Computed values

Task: estimate the DFT-PBE result for GaInO3 [R-3c, #167].
Answer: cell volume V (hexagonal axes, 30 atoms) 336.2 Å³

Q: What does r2SCAN+D4 give for phosphorus(III) chloride [R-3, #148]?
A: The cell volume V (hexagonal axes) is 722.4 Å³, the number of formula units Z is 6 and the volume per atom is 30.10 Å³.

Task: estimate the DFT (r2SCAN) result for cesium orthomolybdate [Fd-3m, #227].
Answer: cell volume V (Z = 8) 1261 Å³

Q: What does optB88-vdW give for Ru5W [P-62m, #189]?
A: The cell volume V (6 atoms) is 85.66 Å³.

Task: estimate the DFT-PBEsol result for Cu2HgSe4Si [I-4, #82].
Answer: cell volume V (Z = 2) 353.6 Å³ and volume per atom 22.10 Å³

Task: estimate the DFT (r2SCAN) result for GaIn4N5 [Immm, #71].
Answer: cell volume V (20 atoms) 240.1 Å³

Task: estimate the hybrid DFT (HSE06) result for C2SeTiZr4 [P-6m2, #187].
Answer: cell volume V (Z = 1) 134.5 Å³

Task: estimate the PET-OMat-S (machine-learned potential) result for MgIn [P4/mmm] (remark: doubtful: it relaxed to a cell whose proportions differ from the given one's by over 8%).
Answer: cell volume V (Z = 1) 46.97 Å³

Task: estimate the SevenNet-0 (machine-learned potential) result for GeSiO4 [P-421m].
Answer: cell volume V 106.0 Å³ and number of atoms in the cell 12

Q: What does rev-vdW-DF2 give for demicheleite-(I) (bismuth thioiodide)?
A: The cell volume V (Z = 4) is 369.6 Å³.

Task: estimate the r2SCANh result for PtSi64 [R-3m, #166].
Answer: cell volume V (hexagonal axes, 195 atoms) 3898 Å³

Task: estimate the DFT (r2SCAN) result for CdZn4S3Se2 [R3m].
Answer: cell volume V (hexagonal axes) 656.2 Å³ and number of atoms in the cell 30

Task: estimate the DFT-PBEsol result for Cd3Ge2Pt3 [Pmm2, #25].
Answer: cell volume V 144.4 Å³, number of atoms in the cell 8 and volume per atom 18.05 Å³

Q: What does SevenNet-l3i5 (machine-learned potential) give for rubidium graphite [P6/mmm, #191]?
A: The cell volume V (Z = 1) is 126.8 Å³.

Task: estimate the DFT (r2SCAN) result for AgBr4CuRb [I-4m2, #119].
Answer: cell volume V (Z = 2) 488.9 Å³

Task: estimate the DFT-PBE result for C2IrMn2 [Cmcm, #63].
Answer: cell volume V 418.8 Å³ and number of formula units Z 8